1. Y2Ag6Al (C2/m): GGA-PBEsol unit-cell volume 352.2 Å³, number of formula units Z 2
2. rutile TaO2 (P42/mnm): r2SCAN+rVV10 unit-cell volume (6 atoms) 69.84 Å³
3. SnSiO4 (P321): rigid-ion Morse (force field) unit-cell volume 242.9 Å³, number of formula units Z 2
4. Cs2K3NaH4F2 (C2): BEEF-vdW unit-cell volume 608.4 Å³, number of formula units Z 2, volume per atom 25.35 Å³
5. LiWO3F (C2/m): r2SCAN+rVV10 unit-cell volume 299.8 Å³, number of atoms in the cell 24
6. caesium lithium sulphate (F-43m): r²SCAN unit-cell volume 472.4 Å³, number of formula units Z 4
7. InGaPAs (R3m): r²SCAN unit-cell volume (hexagonal axes) 291.1 Å³, number of formula units Z 3
8. chalcopyrite cadmium silicon diarsenide: MS2 unit-cell volume (Z = 4) 379.5 Å³
9. Au2InGaO4 (P-3m1): HSE unit-cell volume 106.9 Å³, number of atoms in the cell 8
10. CdZn3S4 (Amm2): Stillinger-Weber (force field) unit-cell volume 337.3 Å³, number of atoms in the cell 16
11. ZnIn2SnN4 (I-4): LDA unit-cell volume (16 atoms) 225.3 Å³
12. B2S2Te (I4_1md): GGA-PBE unit-cell volume 341.4 Å³, number of atoms in the cell 20
13. Sc4AgCd3 (P4/mmm): r²SCAN unit-cell volume (Z = 1) 170.8 Å³
14. CoIrNi2Ge4 (Pm): GGA-PBEsol unit-cell volume 109.3 Å³, number of atoms in the cell 8
15. columbium (Fm-3m): PET-OMat-S (machine-learned potential) unit-cell volume (4 atoms) 75.78 Å³
16. Zr8C5O4 (C2/m): r²SCAN unit-cell volume (34 atoms) 446.8 Å³, volume per atom 13.14 Å³